DFT results

Calculations on InBr2Cl (Cm) with r2SCAN+rVV10 yield a unit cell volume (16 atoms) of 472.2 Å³.
Calculations on Co₃RhRu₃ (No. 160) with DFT-PBEsol yield a cell volume V (hexagonal axes) of 256.8 Å³ and a number of formula units Z of 3.
With EAM (force field), we obtain for L11 PtAg (R-3m) a cell volume V (hexagonal axes) of 91.87 Å³ and a number of formula units Z of 3.
With DFT (r2SCAN), we obtain for Cu₂Mg (No. 227) a unit cell volume of 336.7 Å³ and a number of formula units Z of 8.